{"compound": "cubic vanadium cobalt boride V3Co20B6", "space_group": "Fm-3m", "method": "r²SCAN", "cell volume [Å³]": 1117, "number of atoms in the cell": 116}
{"compound": "HfTiS2Se2", "space_group": "Cm", "method": "r²SCAN+rVV10", "unit cell volume [Å³]": 267.8, "number of formula units Z": 2}
{"compound": "orthorhombic intermetallic Ru2PtAg", "space_group": "Pmmm", "method": "PBEsol", "conventional cell volume [Å³]": 58.11, "number of atoms in the cell": 4}
{"compound": "triclinic IrBrF5", "space_group": "P-1", "method": "r²SCAN", "conventional cell volume (14 atoms) [Å³]": 245.7}
{"compound": "BAlAsSb", "space_group": "P3m1", "method": "PBE+D4", "unit cell volume [Å³]": 82.21, "number of atoms in the cell": 4}
{"compound": "orthorhombic Sc2SbTe", "space_group": "Pmmn", "method": "PET-OMAD-S (machine-learned potential)", "unit cell volume [Å³]": 200.1, "number of formula units Z": 2}
{"compound": "BaScCuTe3", "space_group": "Cmcm", "method": "r²SCAN", "unit cell volume (24 atoms) [Å³]": 711.2, "volume per atom [Å³]": 29.63}
{"compound": "orthorhombic HgSiSe", "space_group": "Pmn21", "method": "HSE03", "remark": "doubtful: it relaxed to a cell whose proportions differ from the given one's by over 8%", "volume of the unit cell (6 atoms) [Å³]": 157.6}
{"compound": "YbPt3", "space_group": "Pm-3m", "method": "PET-OMat-S (machine-learned potential)", "volume of the unit cell [Å³]": 67.95, "number of formula units Z": 1, "volume per atom [Å³]": 16.99}
{"compound": "monoclinic zirconium tungsten selenide ZrWSe4", "space_group": "P2/m", "method": "GFN1-xTB (tight binding)", "remark": "doubtful: it relaxed to a cell whose proportions differ from the given one's by over 8%", "volume of the unit cell (6 atoms) [Å³]": 126.6}
{"compound": "rhombohedral sodium tantalum tungsten boride NaTaWB6", "space_group": "R3m", "method": "r²SCAN", "volume of the conventional unit cell (hexagonal axes) [Å³]": 242.2, "number of formula units Z": 3}
{"compound": "Bi2SeO6", "space_group": "Ccce", "method": "r²SCAN", "cell volume V (Z = 4) [Å³]": 500.9}